formula & symmetry & theory & magnetic moment per atom [μB per atom] \\
\hline
trigonal Ra$_3$MnTa$_2$O$_9$ & P$\bar{3}$m1 & r²SCAN+U & 0.00 \\
orthorhombic FeCoPtPd & Pmmm & r²SCAN-L & 1.39 \\
Rb2Zn5As4 & Cmcm & r²SCAN+rVV10 & 0.00 \\
NaPa2WO8 & Cmmm & r2SCAN & 0.08 \\